DFT results

formula; symmetry; theory; remark; result
Cu-Mn-In compound Cu2MnIn; Fm-3m, No. 225; optB88-vdW; -; cell volume (Z = 4) 237.4 Å³
Sc4SbTe2Se; P2/m, No. 10; DFT-r2SCAN; -; conventional cell volume (8 atoms) 193.8 Å³
InGaPSb; Pmm2; DFT-r2SCAN; -; unit cell volume (4 atoms) 108.7 Å³
Sc5CuSe6S2; R3m, No. 160; DFT-r2SCAN; -; "volume of the conventional unit cell (hexagonal axes) 987.5 Å³; number of atoms in the cell 42; volume per atom 23.51 Å³"
TiSnSe4; P2/m; rVV10; -; "cell volume V 150.6 Å³; number of formula units Z 1"
Ca2GeTe2F2; P-4m2; DFT-HSE06; -; "cell volume (Z = 1) 165.5 Å³; volume per atom 23.65 Å³"
Nb-Ru-Al compound NbRu6Al5; Immm, No. 71; DFT-PBEsol; -; conventional cell volume (Z = 2) 325.9 Å³
Cd2Hg2STe3; P3m1, No. 156; vdW-DF3-opt1; -; "unit cell volume 257.4 Å³; number of atoms in the cell 8"
HgGa4As4Se; R3m, No. 160; PET-OMAD-S+D3(BJ) (machine-learned potential); -; "unit cell volume (hexagonal axes, Z = 3) 689.4 Å³; volume per atom 22.98 Å³"
LaYW2N6 (lanthanum yttrium tungsten nitride); Amm2, No. 38; DFT-r2SCAN; -; unit cell volume (20 atoms) 289.6 Å³
Ga5InAs6 (gallium indium arsenide); P3m1, No. 156; rev-vdW-DF2; -; "unit cell volume 291.7 Å³; number of atoms in the cell 12; volume per atom 24.31 Å³"
Mg2PbSnSe4 (magnesium lead tin selenide); P2/m, No. 10; PET-OMat-S (machine-learned potential); -; volume of the conventional unit cell (Z = 1) 199.8 Å³
tetragonal potassium niobate; -; MACE-MPA-0+D3(BJ) (machine-learned potential); -; volume of the unit cell (5 atoms) 66.65 Å³
MgCdZn2O4 (magnesium cadmium zinc oxide); Pm, No. 6; DFT-PBE; -; "volume of the conventional unit cell (8 atoms) 135.2 Å³; volume per atom 16.90 Å³"
La-Ga compound La3Ga; Pm-3m, No. 221; DFT-r2SCAN; -; "conventional cell volume 120.1 Å³; number of formula units Z 1"
Lu-Sm-In compound LuSmIn2; Fm-3m, No. 225; MACE-MPA-0 (machine-learned potential); not the ground state; "unit cell volume 429.4 Å³; number of atoms in the cell 16; volume per atom 26.84 Å³"